Simulation summary

| Formula | Space group | Theory | Result |
|---|---|---|---|
| cubic Pt$_3$Zr | - | PBEsol | unit cell volume (4 atoms) 63.63 Å³; volume per atom 15.91 Å³ |
| lithium tetraselenophosphate (Li$_3$PSe$_4$) | Pmn2$_1$ | r²SCAN | unit cell volume 371.0 Å³; number of formula units Z 2 |
| NaGaNbP$_3$O$_{12}$ | R3c | r²SCAN | unit cell volume (hexagonal axes, Z = 6) 1395 Å³; volume per atom 12.92 Å³ |
| NiTiGeSi | Pmn2$_1$ | r²SCAN | unit cell volume (8 atoms) 108.9 Å³ |
| CdTa$_4$C$_2$As | Amm2 | r²SCAN | unit cell volume (16 atoms) 239.4 Å³ |
| La3Mn5HfO14 | P321 | PBE+U | unit cell volume (23 atoms) 324.8 Å³ |
| GaTlP$_2$ | R3m | MACE-MPA-0 (machine-learned potential) | unit cell volume (hexagonal axes, Z = 3) 290.0 Å³ |
| Zr3TiN4 | P4/mmm | LDA | unit cell volume 88.23 Å³; number of atoms in the cell 8 |
| ferric oxide (Fe$_2$O$_3$) | Pc | r2SCAN+U | unit cell volume 880.0 Å³; number of formula units Z 16 |
| Fe8Ir | I4/mmm | r²SCAN | unit cell volume (Z = 2) 219.4 Å³ |
| TiInTl$_3$GeO$_{10}$ | Pm | HSE06 | unit cell volume (Z = 2) 391.0 Å³ |
| Ti$_5$Ta$_3$ | P4/mmm | PET-MAD-S 1.6 (machine-learned potential) | unit cell volume (8 atoms) 139.5 Å³; volume per atom 17.44 Å³ |
| Ni$_3$Ti$_5$ | P4/mmm | PBEsol | unit cell volume 111.0 Å³; number of atoms in the cell 8; volume per atom 13.87 Å³ |
| Ru5NiPt2 | C2/m | r²SCAN | unit cell volume 218.8 Å³; number of formula units Z 2 |
| Pt$_4$SrP$_6$ | C2/m | r²SCAN | unit cell volume (Z = 2) 390.3 Å³ |
| SnIn$_8$Hg$_2$Se$_3$S$_{13}$ | R3m | r2SCAN+rVV10 | unit cell volume (hexagonal axes, 81 atoms) 1928 Å³ |